Calculated properties

Q: What does r2SCAN+rVV10 give for MgBa₂AsP in Cmc2₁?
A: The Ba-projected mean phonon frequency is 87 cm⁻¹, the Mg-projected mean phonon frequency is 217 cm⁻¹, the As-projected mean phonon frequency is 129 cm⁻¹ and the P-projected mean phonon frequency is 210 cm⁻¹.

Task: estimate the SevenNet-l3i5 (machine-learned potential) result for Bi₂CsF₇ in Cmmm (external pressure of 2.5 GPa).
Answer: volume 19.3 Å³/atom

Task: estimate the r2SCAN+SOC result for electrons in BaCa4Te5 in C2/m.
Answer: peak thermoelectric power factor per relaxation time at room temperature 10 ×10¹⁰ W/(m K² s), peak thermoelectric power factor per relaxation time at 600 K 28 ×10¹⁰ W/(m K² s) and peak thermoelectric power factor per relaxation time at 900 K 47 ×10¹⁰ W/(m K² s)

Task: estimate the DFT-r2SCAN result for Al₆Pd₅La₃ in Pmmn.
Answer: number of electrons in occupied 5d states per La atom 2.2, EF-referenced center of mass of the occupied La 5d partial DOS -2.56 eV, number of electrons in occupied 4f states per La atom 0.2, EF-referenced center of mass of the occupied La 4f partial DOS -1.96 eV, number of electrons in occupied 4d states per Pd atom 9.3 and EF-referenced center of mass of the occupied Pd 4d partial DOS -3.59 eV